Calculated properties

formula; symmetry; functional; result
Pm-3m Rb3AuO(110) on F-43m GaP(110); -; r²SCAN+rVV10; "W_sep 0.41 J m⁻²; minimum distance across the interface d_min 3.52 Å"
orthorhombic Rh5SnB2; Immm, orthorhombic; r2SCAN; "orbital-resolved DOS at E_F for Rh 4d (eV⁻¹ per Rh atom) 0.67; orbital-resolved DOS at E_F for Sn 5s (eV⁻¹ per Sn atom) 0.084; orbital-resolved DOS at E_F for Sn 5p (eV⁻¹ per Sn atom) 0.23; orbital-resolved DOS at E_F for B 2p (eV⁻¹ per B atom) 0.13"
hexagonal Nb2Mn3Co; P63/mmc, hexagonal; r2SCAN; "calculated density 8.10 g cm⁻³; energy relative to competing phases 40 meV per atom; energy of cohesion 4.63 eV atom⁻¹; DOS at the Fermi level 0.79 per eV per atom"
monoclinic Y3In2Te6; C2/m, monoclinic; r²SCAN+rVV10; volume per atom 33.9 Å³/atom